Computed values

compound & space group & system & functional & remark & result \\
\hline
NdHO & P4/nmm & (201) surface, ending in H3O3 over HO, from the bulk band edges & r2SCAN & 4f levels left out & surface electron affinity (EA) 2.94 eV \\
Y3NiAl2 & #62 & - & r2SCAN & - & PDOS(EF) of yttrium 4d orbitals per eV per atom of Y 0.82; PDOS(EF) of nickel 3d orbitals per eV per atom of Ni 0.44; PDOS(EF) of aluminum 3p orbitals per eV per atom of Al 0.57 \\
Li2Al2SiAs4 & Pnma & - & r2SCAN & - & modulus of elasticity in shear 33 GPa; Young's modulus (Y) 84 GPa \\
HfZrSnC & #187 & - & r2SCAN & - & Fermi-level DOS including spin-orbit effects 0.39 per eV per atom \\
ZnAl2TeSe3 & #1 & - & r2SCAN+rVV10 and r2SCAN & - & frequency ω of the strongest infrared-active mode 308 cm-1; integrated molar absorption coefficient of the strongest IR band 508 km/mol; summed IR intensity ΣI_IR 2043 km/mol; frequency of the highest polar LO mode 388 cm-1 \\
VNi5Cu2 & I4/mmm & - & r2SCAN & doubtful: it includes the strain energy of another functional's geometry & E_form -0.08 eV atom⁻¹ \\
P42/mnm MgF2(101) on P42/mnm SnO2(100), fit 3 & - & - & r2SCAN+rVV10 with HSE06 band edges & - & valence band offset ΔEv (positive if lower in SnO2) -2.43 eV; conduction band offset ΔEc (positive if lower in SnO2) 4.34 eV \\
SrAgSbTe3 & #11 & Mössbauer hyperfine parameters of 121Sb & r2SCAN+rVV10 & - & chemical isomer shift of antimony with respect to InSb -7.12 mm/s; e²qQ for Sb 2.66 mm/s; Vzz(Sb) -6.08 ×10²¹ V/m²; Sb-site field-gradient asymmetry parameter 0.12 \\
NaFe4In2SbO12 & #53 & - & r2SCAN+U & - & ρ_calc 5.60 g/cm^3; energy above the convex hull of competing phases 36 meV per atom \\
Sc2Ru3Ir & #166 & fixed Sc2Fe3Ir cell & PBEsol+DMFT & - & largest long-lived d-shell local moment in the paramagnetic state 0.100 Bohr magnetons; largest equal-time local magnetic moment of any d shell 1.516 Bohr magnetons; quasiparticle mass renormalization 1.121 \\
BaSrTaN3 & #15 & - & r2SCAN & elastically unstable & ρ_calc 7.07 g/cm^3 \\
MgV2O2(BO3) & #55 & - & r2SCAN+U & - & effective mass of holes in the a direction 8.7 m_e; mh* (∥ c) 42 m_e \\
LaCoRh2B & P4/mmm & - & r2SCAN & - & mean interband ε″ (800–2500 nm) 16 \\
amorphous Se-Ge-Sb (21 at.% Ge and 18 at.% Sb, balance Se) & - & - & r2SCAN+D3 & a learned potential made the glass & form. energy -0.185 eV atom⁻¹ \\
NaIrTe2 & #160 & - & r2SCAN & - & me* 0.24 m_e \\
RbK3Ag2Sb2 & #6 & - & r2SCAN+rVV10 & - & valence-band hole effective mass at an angle of 3° to the reciprocal axis c* 2.1 m_e; hole effective mass along b 2.3 m_e; mh* (3° from a) 3.2 m_e \\
Sc3Co4Ga2 & #12 & - & r2SCAN & - & plasma energy 2.97 eV; Fermi velocity vF (rms) 2.96 ×10⁵ m/s; ρλ 19.3 ×10⁻¹⁶ Ω m²; smallest principal plasma frequency 2.06 eV; largest principal plasma frequency 4.03 eV; ρ0λ along the best axis 11.6 ×10⁻¹⁶ Ω m² \\
amorphous InGaZnO4 & - & - & HSE06 & a learned potential made the glass & computed gap including band-tail states 2.69 eV \\
Mg2In2Se5 & Pm & scheme: MBD-FI, parts: layers & HSE06 without dispersion (on r2SCAN+rVV10's structures) & - & exfoliation energy (HSE06, no vdW correction) 6.6 meV/Å^2 \\
LaYRh4In2 & #187 & - & r2SCAN & - & PDOS(EF) of lanthanum 5d orbitals per eV per atom of La 0.60; PDOS(EF) of lanthanum 4f orbitals per eV per atom of La 0.038; PDOS(EF) of yttrium 4d orbitals per eV per atom of Y 0.39; PDOS(EF) of rhodium 4d orbitals per eV per atom of Rh 0.47; PDOS(EF) of indium 5s orbitals per eV per atom of In 0.072; PDOS(EF) of indium 5p orbitals per eV per atom of In 0.28 \\
FeRhPt & #107 & shear strain of +1.2% between the [001] and [100] directions & r2SCAN+SOC & not the ground state & magnetic moment per atom 1.37 μB per atom \\
Sr2NBr(10-14)/ZnSe(110) stack & - & - & r2SCAN+rVV10 & - & ideal work of separation 0.863 J m-2; shortest interfacial contact distance 1.91 Å; interface dipole -3.07 eV \\
Mg3PdAu2 & P4/mmm & - & r2SCAN & - & g(EF) 0.30 per eV per atom \\
Sc3Hf4NbN8 & #166 & - & r2SCAN & - & absorption cross section per particle volume (C_abs/V) for a small sphere immersed in water, 400 to 700 nm 50 μm²/μm³; absorption cross section per particle volume (C_abs/V) for a small sphere immersed in water, 700 to 1350 nm 2.4 μm²/μm³ \\
ScTaRh2Sb2 & #31 & - & r2SCAN & - & Ta quadrupolar coupling magnitude 229 MHz; highest zero-field quadrupole resonance frequency of the Ta nuclei 45.5 MHz \\
Mg4Sc5Ni & #123 & ε_[001] = +1%, uniaxial & LDA & - & near-Fermi-level density of states (DOS, window half-width ≈ 0.2 eV) 1.031 states/eV per atom; E_strained − E_unstrained 0.215 meV per atom; uniaxial stress (tension positive) 0.335 GPa \\
CoNi8Sn2S2 & #119 & - & r2SCAN & - & ρ_calc 8.14 g/cm^3 \\
Cs2MgPuBr6 & Fm-3m & - & r2SCAN+rVV10 & - & Pu atomic magnetic moment μ(Pu) 5.52 Bohr magnetons \\
BaYAuS3 & #63 & sulfur vacancy (V_S), at (0, 0.37, 0.55), Wyckoff 8f, defect E_form minimized over allowed chemical potentials & r2SCAN with HSE06 band edges & further charges may be stable; By its imaginary polar vibration the perfect crystal would distort at 0 K, and these numbers are for the undistorted form & defect formation energy at mid-gap 1.60 eV \\
Fe2PdAu & #123 & - & r2SCAN + SOC & - & spin part of the magnetisation 1.36 T \\
PbSO4 (lead(II) sulfate) & #62 & - & r2SCAN & - & mh* (∥ c) 1.7 m_e; effective mass of holes in the a direction 2.2 m_e; hole effective mass along b 4.0 m_e \\
Sr2TeO5 & #63 & - & HSE06 & - & computed minimum direct band gap 4.04 eV; computed band gap including spin-orbit coupling 3.96 eV; computed Eg^dir (with SOC) 4.05 eV \\